First-principles data

Hg2W3MoSe8 (P-3m1), temperature: 600, carriers: electrons, doping: 19 | AMSET, without screening, in r2SCAN with spin-orbit coupling | Seebeck coefficient calculated with AMSET at 600 K and an electron concentration of 10¹⁹ cm⁻³ -463 uV/K
CuSbTeSe (Pnma), temperature: 600, bands: hse06, carriers: electrons, doping: 19 | AMSET without the carriers' screening of phonons (r2SCAN's bands fitted to HSE06's, with spin-orbit coupling) | Seebeck coefficient calculated with AMSET at 600 K and an electron concentration of 10¹⁹ cm⁻³ -405 uV/K | (S²σ)_max (n-type, T = 600 K, AMSET) 32.0 μW/(cm K²) | peak n-type thermoelectric power factor S²σ at 600 K along the most favorable axis, from AMSET 61.3 μW/(cm K²) | best-to-worst-axis S²σ ratio at 600 K from AMSET, at the electron concentration that maximizes the best-axis S²σ 9.2 | maximum n-type thermoelectric figure of merit at 600 K for an assumed κL 1.01